Task: estimate the r²SCAN+rVV10 result for CsNbS₄ (C2/c, #15).
Answer: formation energy per atom -1.06 eV atom⁻¹

Task: estimate the r²SCAN+DMFT at 600 K with a fixed double counting result for Zr₂Fe₃Ga (P6₃/mmc, #194).
Answer: relative DMFT spectral weight of the magnetic ions at the poorer gap edge (taken as 0 for no gap or a gap set by a wide band) 0.00 % and average long-lived magnetic moment of the Fe atoms from DMFT 1.07 μ_B

Task: estimate the r2SCAN meta-GGA result for VFePt₁₄ (P4/mmm, #123).
Answer: magnetic moment at the V site 1.10 μ_B and magnetic moment at the Fe site 3.56 μ_B

Q: What does r²SCAN+rVV10 with HSE06 band edges give for a Ge(110)/Mg₂NF(001) heterostructure, coincidence cell 3?
A: The valence band offset of the film with respect to the substrate is 2.05 eV and the conduction band offset of the film with respect to the substrate is -0.953 eV.